DFT results

crystal  symmetry  method  result
InGaAl4P4As2  C2  PET-OMAD-S (machine-learned potential)  volume of the conventional unit cell (Z = 2) 526.6 Å³; volume per atom 21.94 Å³
Co4Al3Si  R3  GGA-PBEsol  volume of the conventional unit cell (hexagonal axes, 24 atoms) 273.8 Å³
C10H8I2N2Ni  C2/c  rVV10  volume of the conventional unit cell 1130 Å³; number of formula units Z 4
GeSi2N4  P2_1/m  GGA-PBE  volume of the conventional unit cell 159.6 Å³; number of formula units Z 2
ZrTiNb2Si4  Pmm2  GGA-PBE  volume of the conventional unit cell 129.5 Å³; number of formula units Z 1; volume per atom 16.19 Å³
Sr3Ga2O5Cl2  I4/mmm  HSE  volume of the conventional unit cell 373.4 Å³; number of atoms in the cell 24
Pt3PbP  P4/nmm  r²SCAN  volume of the conventional unit cell (10 atoms) 181.7 Å³
RbKCdSn  Amm2  GGA-PBEsol  volume of the conventional unit cell 614.5 Å³; number of formula units Z 4; volume per atom 38.40 Å³
AgAuTa2S6  C2/m  GGA-PBEsol  volume of the conventional unit cell (Z = 2) 358.7 Å³; volume per atom 17.93 Å³
Ag2Al2SO3  Pc  r²SCAN  volume of the conventional unit cell 233.3 Å³; number of atoms in the cell 16
Mg2AgRh  Fm-3m  DFT-LDA  volume of the conventional unit cell (16 atoms) 245.6 Å³; volume per atom 15.35 Å³
GaAl2N3  P3m1  GGA-PBE  volume of the conventional unit cell (12 atoms) 132.1 Å³
TcOF2  Pnna  r²SCAN  volume of the conventional unit cell 225.6 Å³; number of formula units Z 4; volume per atom 14.10 Å³
La2In3Ge  Pmm2  AM05  volume of the conventional unit cell 159.7 Å³; number of atoms in the cell 6
MoAlC  P4/nmm  r²SCAN  volume of the conventional unit cell 75.39 Å³; number of atoms in the cell 6; volume per atom 12.57 Å³
beta-HgS  F-43m  rev-vdW-DF2  volume of the conventional unit cell (Z = 4) 211.3 Å³